Simulation summary

At the r²SCAN+rVV10 level, triclinic As$_{2}$TeS$_{2}$ in P-1 shows a unit cell volume of 266.4 Å³ and a number of formula units Z of 2.
At the N12 level, cubic Sc$_{2}$Ti$_{2}$O$_{7}$ in Fd-3m shows a unit cell volume (Z = 8) of 920.2 Å³.
At the r²SCAN level, monoclinic ZrSnGe in P2$_{1}$/m shows a unit cell volume of 1876 Å³ and a number of formula units Z of 26.
According to PBEsol, tetragonal ordered CaSe$_{0.25}$Te$_{0.75}$ in P-4m2 has a unit cell volume (8 atoms) of 284.1 Å³.
At the LDA level, hexagonal ZrNi$_{2}$Hg$_{3}$ in P6/mmm shows a unit cell volume of 102.2 Å³ and a number of atoms in the cell of 6.
At the r²SCAN level, NaCa3CoO6 in R-3c shows a unit cell volume (hexagonal axes) of 770.9 Å³ and a number of atoms in the cell of 66.
At the r²SCAN+rVV10 level, triclinic BaAg$_{2}$GeTe$_{3}$S in P1 shows a unit cell volume of 238.6 Å³ and a number of atoms in the cell of 8.
According to r²SCAN, hexagonal InMo$_{2}$N$_{3}$ in P6$_{3}$/mmc has a unit cell volume (12 atoms) of 141.8 Å³.
According to r²SCAN, Tb2TeS2 in Immm has a unit cell volume (10 atoms) of 306.1 Å³.
According to r²SCAN, CsY2TlSe4 in P-6m2 has a unit cell volume of 246.4 Å³ and a number of atoms in the cell of 8.
According to r²SCAN, NaCuSn3 in I4mm has a unit cell volume of 250.8 Å³ and a number of atoms in the cell of 10.
At the r²SCAN+rVV10 level, trigonal RbNa$_{2}$Al$_{4}$Hf$_{6}$N$_{13}$ in P-3m1 shows a unit cell volume of 319.0 Å³ and a number of atoms in the cell of 26.
At the r²SCAN level, rhombohedral CrBiS$_{2}$ in R-3m shows a unit cell volume (hexagonal axes) of 262.8 Å³ and a number of atoms in the cell of 12.
According to r²SCAN, 3C-SiC in F-43m has a unit cell volume (Z = 4) of 82.64 Å³.
According to r²SCAN, tetragonal RhSn$_{2}$ in I4/mcm has a unit cell volume (Z = 4) of 236.4 Å³ and a volume per atom of 19.70 Å³.
At the r²SCAN+rVV10 level, orthorhombic TiTa$_{2}$SbTe$_{6}$ in Fmm2 shows a unit cell volume of 1906 Å³, a number of formula units Z of 8 and a volume per atom of 23.83 Å³.
According to r²SCAN, tetragonal Y$_{2}$CuO$_{4}$ in I4/mmm has a unit cell volume of 171.9 Å³ and a number of formula units Z of 2.
At the r²SCAN+rVV10 level, Nd2Hf3O8Cl2 in Pbcn shows a unit cell volume (60 atoms) of 948.6 Å³.
According to WC, orthorhombic Mo$_{2}$RuAl in Immm has a unit cell volume of 115.3 Å³, a number of atoms in the cell of 8 and a volume per atom of 14.41 Å³.
According to r²SCAN+U, monoclinic Li$_{2}$FeP$_{4}$O$_{12}$ in Pc has a unit cell volume (76 atoms) of 906.7 Å³.
According to PBEsol, hexagonal Nb$_{3}$Ni$_{2}$ in P6$_{3}$/mmc has a unit cell volume of 161.4 Å³ and a number of atoms in the cell of 10.
At the PET-OMAD-S (machine-learned potential) level, wurtzite GaN in P63mc shows a unit cell volume (4 atoms) of 45.52 Å³.
At the PBEsol level, tetragonal NiHfN$_{2}$ in I4$_{1}$/amd (remark: not the ground state; doubtful) shows a unit cell volume (16 atoms) of 162.1 Å³.
At the r²SCAN level, cubic Mn$_{5}$PdS$_{8}$ in F-43m shows a unit cell volume (Z = 4) of 1021 Å³.